HSE06 with spin–orbit coupling run on tetragonal Ca₃ZnON₂ (P4/mmm, no. 123) finished: S (undoped, τ ∝ 1/DOS, 900 K) = 155 uV/K
r²SCAN with spin–orbit coupling run on trigonal MgZnTe₂ (P3m1, no. 156) finished: S (undoped, τ ∝ 1/DOS, 900 K) = -900 uV/K
r²SCAN with spin–orbit coupling run on monoclinic PrP₅ (P2₁/m, no. 11) (remark: The undoped crystal's own electrons and holes change the coefficient by 10 μV/K or more up to 10¹⁸ per cm³ at 300 K, up to 10²⁰ at 600 K and up to 10²⁰ at 900 K, and the second set's often at heavier doping and lower temperature too. Those values, of which some even have their sign reversed, hang on the gap, and on giving electrons and holes the same relaxation time. r2SCAN usually makes a gap too narrow. In the DFT code and without spin-orbit coupling, HSE06 gives these bands a gap of 0.53 eV) finished: S (undoped, τ ∝ 1/DOS, 300 K) = -153 uV/K, S (undoped, τ ∝ 1/DOS, 600 K) = -146 uV/K, S (undoped, τ ∝ 1/DOS, 900 K) = -134 uV/K
r²SCAN with spin–orbit coupling run on SrCa3Si2 (Pmc21) (remark: The undoped crystal's own electrons and holes change the coefficient by 10 μV/K or more up to 10¹⁸ per cm³ at 600 K and up to 10¹⁹ at 900 K, and the second set's often at heavier doping and lower temperature too. Those values, of which some even have their sign reversed, hang on the gap, and on giving electrons and holes the same relaxation time. r2SCAN usually makes a gap too narrow. HSE06 gives these bands a gap of 0.81 eV) finished: S (undoped, τ ∝ 1/DOS, 600 K) = -535 uV/K, S (undoped, τ ∝ 1/DOS, 900 K) = -362 uV/K